beta-B₂O₃ (space group Cmc2₁), Be_B center, in the growth environment that most promotes this defect by r2SCAN with HSE06 band edges -> formation energy with Fermi level at valence band top (charge 0) 2.14 eV, formation energy with Fermi level at valence band top (charge -1) 3.84 eV
monoclinic SrAl₂GeO₆ (space group C2/c), La_Sr center, in the growth environment that most promotes this defect by r2SCAN with HSE06 band edges (remark: further charges may be stable) -> formation energy with Fermi level at valence band top (charge +1) -2.98 eV
InN, Sn_In center, equilibrated with the crystal's decomposition phases by r2SCAN with HSE06 band edges (remark: further charges may be stable; Its formation energy is below zero at every Fermi level, so either the crystal takes up this defect in bulk, or a competing phase that would limit it isn't listed) -> formation energy with Fermi level at valence band top (charge +1) -1.41 eV, formation energy with Fermi level at valence band top (charge 0) -0.74 eV
tetragonal Ga₂TeSe₂ (space group I4₁md), Pr_Ga center, in the growth environment that most promotes this defect by r2SCAN+rVV10 with HSE06 band edges -> formation energy with Fermi level at valence band top (charge +1) 1.50 eV, formation energy with Fermi level at valence band top (charge 0) 1.83 eV, formation energy with Fermi level at valence band top (charge -1) 4.08 eV, formation energy with Fermi level at valence band top (charge -2) 6.04 eV
monoclinic SiSe₂ (space group P2₁/c), F_Se center, at (0.01, 0.05, 0.75), Wyckoff 4e, for the growth condition that minimizes the defect's E_f by r2SCAN+rVV10 with HSE06 band edges -> formation energy with Fermi level at valence band top (charge +1) 0.44 eV, formation energy with Fermi level at valence band top (charge 0) 1.66 eV, formation energy with Fermi level at valence band top (charge -1) 3.71 eV
HgZnS2 (space group P-4m2), S on Hg's site, in the growth that favours it most by r2SCAN with HSE06 band edges -> formation energy with Fermi level at valence band top (charge +2) 1.01 eV, formation energy with Fermi level at valence band top (charge +1) 1.04 eV, formation energy with Fermi level at valence band top (charge 0) 1.51 eV, formation energy with Fermi level at valence band top (charge -1) 3.22 eV, formation energy with Fermi level at valence band top (charge -2) 4.38 eV
gittinsite (CaZrSi₂O₇), N_O center, 2b position, fractional coordinates 0, 0.23, 0.5, optimal growth conditions for forming the defect by r2SCAN with HSE06 band edges -> formation energy with Fermi level at valence band top (charge 0) 2.22 eV, formation energy with Fermi level at valence band top (charge -1) 4.74 eV
rhombohedral KZn₂(BO₃)Cl₂ (space group R32), Pm_Zn center, in the growth environment that most promotes this defect by r2SCAN with HSE06 band edges (remark: further charges may be stable) -> formation energy with Fermi level at valence band top (charge +1) -1.45 eV
kappa-Al₂O₃, Si_Al center, under growth conditions most conducive to the defect, on the 4a site at (0.18, 0.35, 0.2) by r2SCAN with HSE06 band edges -> formation energy with Fermi level at valence band top (charge +1) -3.30 eV
tetragonal GaAlP₂ (space group P4̄m2), P_Al center, in the growth environment that most promotes this defect by r2SCAN with HSE06 band edges -> formation energy with Fermi level at valence band top (charge +2) -0.60 eV, formation energy with Fermi level at valence band top (charge +1) 0.56 eV, formation energy with Fermi level at valence band top (charge 0) 2.02 eV, formation energy with Fermi level at valence band top (charge -1) 4.19 eV, formation energy with Fermi level at valence band top (charge -2) 6.63 eV, formation energy with Fermi level at valence band top (charge -3) 9.71 eV
tetragonal In₂TeSe₂ (space group I4₁md), Co_In center, in the growth environment that most promotes this defect by r2SCAN+rVV10 with HSE06 band edges -> formation energy with Fermi level at valence band top (charge +2) 1.75 eV, formation energy with Fermi level at valence band top (charge +1) 1.41 eV, formation energy with Fermi level at valence band top (charge 0) 1.37 eV, formation energy with Fermi level at valence band top (charge -1) 2.10 eV, formation energy with Fermi level at valence band top (charge -2) 4.65 eV
orthorhombic BaYAgTe₃ (space group Cmcm), Hᵢ center, in the growth environment that most promotes this defect by r2SCAN+rVV10 with HSE06 band edges (remark: further charges may be stable) -> formation energy with Fermi level at valence band top (charge +1) 1.33 eV, formation energy with Fermi level at valence band top (charge -1) 2.57 eV
orthorhombic Mg₂SiSe₄ (space group Pnma), Se_Si center, in the growth environment that most promotes this defect by r2SCAN with HSE06 band edges -> formation energy with Fermi level at valence band top (charge +2) 0.97 eV, formation energy with Fermi level at valence band top (charge +1) 1.11 eV, formation energy with Fermi level at valence band top (charge 0) 1.78 eV, formation energy with Fermi level at valence band top (charge -1) 3.47 eV, formation energy with Fermi level at valence band top (charge -2) 5.51 eV, formation energy with Fermi level at valence band top (charge -3) 8.60 eV
ZnAlON (space group Pmc21), O vacancy, in equilibrium with the phases into which the crystal would decompose by r2SCAN with HSE06 band edges (remark: further charges may be stable) -> formation energy with Fermi level at valence band top (charge +2) -0.42 eV, formation energy with Fermi level at valence band top (charge +1) 1.02 eV, formation energy with Fermi level at valence band top (charge 0) 2.46 eV
tetragonal Cu₂InAlS₄ (space group I4̄), Mg_Cu center, 2c site at fractional coordinates (0, 0.5, 0.25), growth optimized for forming this defect by r2SCAN with HSE06 band edges -> formation energy with Fermi level at valence band top (charge +1) -0.68 eV, formation energy with Fermi level at valence band top (charge 0) 1.35 eV, formation energy with Fermi level at valence band top (charge -1) 4.05 eV
cubic SrLa₂O₄ (space group Fd3̄m), Cl_O center, in the growth environment that most promotes this defect by r2SCAN with HSE06 band edges (remark: further charges may be stable) -> formation energy with Fermi level at valence band top (charge +1) -3.43 eV, formation energy with Fermi level at valence band top (charge -1) 6.75 eV